Simulation summary

We ran r²SCAN+rVV10 with HSE06 band edges on Sb at the Te position (SbTe) in Nb₂SiTe₄ (#14) (4e site at (0.44, 0.02, 0.62), most favorable growth conditions for the defect) and found that its formation energy with Fermi level at valence band top (charge +1) is 1.19 eV, its formation energy with Fermi level at valence band top (charge 0) is 0.74 eV and its formation energy with Fermi level at valence band top (charge -1) is 0.80 eV.

When a H interstitial (Hᵢ) in RuPSe (#14) (growth conditions giving the lowest defect formation energy) is calculated with r²SCAN with HSE06 band edges (remark: further charges may be stable), the formation energy with Fermi level at valence band top (charge +1) is 1.07 eV, the formation energy with Fermi level at valence band top (charge 0) is 1.84 eV and the formation energy with Fermi level at valence band top (charge -1) is 2.59 eV.

When Li at the Mg position (LiMg) in wolframite-type MgMoO₄ (#13) (growth conditions giving the lowest defect formation energy) is calculated with r²SCAN with HSE06 band edges, the formation energy with Fermi level at valence band top (charge +1) is 1.54 eV, the formation energy with Fermi level at valence band top (charge 0) is 1.95 eV and the formation energy with Fermi level at valence band top (charge -1) is 2.91 eV.

When La at the Ca position (LaCa) in Ca₂SiS₄ (#62) (Wyckoff position 4c at (0.23, 0.25, 0.48), growth conditions giving the defect its lowest formation energy) is calculated with r²SCAN with HSE06 band edges (remark: further charges may be stable), the formation energy with Fermi level at valence band top (charge +1) is -1.76 eV.